{"formula": "zircon-type O₄SiZr", "case": "complex of an yttrium atom occupying a zirconium lattice site and a nitrogen atom occupying an oxygen lattice site", "xc": "HSE06", "net spin moment (charge 0) [μB]": 2, "net spin moment (charge -1) [μB]": 1, "net spin moment (charge -2) [μB]": 0}
{"formula": "zinc-blende Si₀.₅Ge₀.₅", "case": "complex of a boron atom occupying a germanium lattice site and a boron atom occupying a germanium lattice site, long-range-ordered alloy", "xc": "HSE06", "net spin moment (charge -2) [μB]": 0}
{"formula": "zinc-blende CdTe", "sg": "F-43m", "case": "vacancy of Cd next to a vacancy of Cd", "xc": "HSE06", "remark": "v_Cd–v_Cd(0) can rearrange into a lower defect; the host may rearrange around v_Cd–v_Cd(0); v_Cd–v_Cd can rearrange into a lower defect", "net spin moment (charge 0) [μB]": 0}
{"formula": "C-type O₃Y₂", "case": "complex of an yttrium vacancy and a fluorine atom occupying an oxygen lattice site", "xc": "HSE06", "remark": "the host may rearrange around F_O–v_Y(+1)", "net spin moment (charge +1) [μB]": 1}
{"formula": "hexagonal La2O3", "sg": "P-3m1", "case": "F on O's site next to interstitial O", "xc": "HSE06", "remark": "F_O–O_i(-1) has rearranged away from the named sites", "net spin moment (charge -1) [μB]": 0}
{"formula": "ZB AsGa", "case": "complex of lithium in an interstitial position and a beryllium atom occupying a gallium lattice site", "xc": "HSE06", "net spin moment (charge 0) [μB]": 0}
{"formula": "wurtzite AlN", "case": "complex of a carbon atom occupying a nitrogen lattice site and a carbon atom occupying a nitrogen lattice site", "xc": "HSE06", "remark": "C_N–C_N(+3) may not be converged", "net spin moment (charge +3) [μB]": 1}
{"formula": "molybdenite (MoS₂)", "sg": "P6₃/mmc", "case": "complex of an oxygen atom occupying a sulfur lattice site and a fluorine atom occupying a sulfur lattice site", "xc": "HSE06", "net spin moment (charge +1) [μB]": 0, "net spin moment (charge 0) [μB]": 1, "net spin moment (charge -1) [μB]": 0}
{"formula": "CuAu-type In₀.₅Ga₀.₅As", "case": "complex of hydrogen in an interstitial position and a tin atom occupying an indium lattice site, long-range-ordered alloy", "xc": "HSE06", "net spin moment (charge +2) [μB]": 0, "net spin moment (charge 0) [μB]": 0}
{"formula": "monoclinic Ga₂O₃", "case": "complex of a magnesium atom occupying a gallium lattice site and a carbon atom occupying an oxygen lattice site", "xc": "HSE06", "remark": "C_O–Mg_Ga(+5) has rearranged away from the named sites; C_O–Mg_Ga(+5) may not be converged; the host may rearrange around C_O–Mg_Ga(+5)", "net spin moment (charge +5) [μB]": 0}
{"formula": "m-O₂Zr", "case": "complex of fluorine in an interstitial position and fluorine in an interstitial position", "xc": "HSE06", "net spin moment (charge -2) [μB]": 0}
{"formula": "4H-CSi", "case": "complex of a silicon vacancy and an arsenic atom occupying a silicon lattice site", "xc": "HSE06", "remark": "As_Si–v_Si can rearrange into a lower defect", "net spin moment (charge -2) [μB]": 1, "net spin moment (charge -3) [μB]": 0}
{"formula": "beta-Si3N4", "sg": "P63/m", "case": "Al on Si's site next to C on Si's site", "xc": "HSE06", "remark": "the host may rearrange around Al_Si–C_Si(+1)", "net spin moment (charge +1) [μB]": 2}